HSE06 run on TiNbW2N4 (Amm2) finished: DOS near EF (about ±0.2 eV) = 0.197 states/eV per atom
r²SCAN run on Na2LaInF8 (Pmmm) finished: calculated band gap Eg = 5.36 eV
r²SCAN run on ordered Mg0.4Hg0.2Zn0.4Se (C2), temperature: 300 finished: max. principal κL (300 K, BTE, r2SCAN) = 2.83 W m⁻¹ K⁻¹, directionally averaged lattice thermal conductivity κl at 300 K for a monoisotopic composition (Peierls–Boltzmann equation, r2SCAN) = 2.69 W m⁻¹ K⁻¹, four-phonon contribution to the total scattering rate of heat-carrying phonons at 300 K (BTE, r2SCAN) = 18.0 %, phonon mean free path at which the normalized cumulative κL reaches 0.5 (BTE with r2SCAN, T = 300 K) = 134.0 nm, aa component of the lattice thermal conductivity tensor at 300 K (BTE with r2SCAN force constants) = 2.54 W m⁻¹ K⁻¹, lattice contribution to the thermal conductivity along b at 300 K (Boltzmann transport, r2SCAN meta-GGA) = 2.65 W m⁻¹ K⁻¹
r²SCAN+rVV10 run on TaWS4 (Cmm2) finished: bandwidth of hyperbolic dispersion = 0.41 eV, avg. Im ε_inter for λ from 800 to 2500 nm = 6.4
r²SCAN run on BaAl2SiS6 (P1) finished: mean longitudinal optical phonon energy = 23 meV
HSE06 run on K2HfH6 (P-62m), +1.5% biaxial strain in the (0001) plane, other dimensions held finished: calculated band gap Eg = 4.91 eV
r²SCAN run on wilkmanite (Ni3Se4), (100)-oriented surface, Ni-terminated, with Se beneath finished: magnetic moment within the atomic spheres of the uppermost Ni atoms = 0.64 μB
r²SCAN run on Rh8Pt (I4/mmm) finished: density of states at the Fermi level with spin-orbit coupling = 1.30 per eV per atom, cohesive energy including spin-orbit coupling = 5.26 eV atom⁻¹
r²SCAN run on Fe3AlSi2 (P4/mmm), (100)-oriented surface, terminated by a half layer of Fe, with AlSi2 beneath finished: workfunction = 4.02 eV
r²SCAN run on Zr3Ti3Sn2Si (P-62m) finished: bulk modulus B0 = 120 GPa
r²SCAN+U run on FePt12O16 (Fm-3) finished: volume = 12.3 Å^3/atom
r²SCAN run on CoInTaSe3 (P21/m) finished: density of states at the Fermi level with spin-orbit coupling = 0.19 per eV per atom
r²SCAN run on CrMnGaN (P-3m1) finished: ⟨q_Bader⟩(Cr) = 1.06 e, ⟨q_Bader⟩(Mn) = 0.95 e, ⟨q_Bader⟩(Ga) = -0.44 e, ⟨q_Bader⟩(N) = -1.56 e
r²SCAN+rVV10 run on ordered Rb0.5Li0.5NH2 (Pnma) finished: magnitude of the Li quadrupole coupling constant = 0.083 MHz, highest nuclear quadrupole resonance frequency of lithium = 0.042 MHz
r²SCAN run on V2Pd4Pt3 (C2/m) finished: density of states at the Fermi level with spin-orbit coupling = 0.83 per eV per atom
PBEsol run on CdLa3O (Pm-3m) (remark: doubtful) finished: DOS near EF (about ±0.2 eV) = 0.661 states/eV per atom